Simulation summary

amorphous SiO₂/largely crystalline HfO₂ with an oxide layer whose cations are 75% U and 25% Be; r2SCAN with HSE06's opening (remark: a learned potential made the glass); theoretical slab E_g: 2.678 eV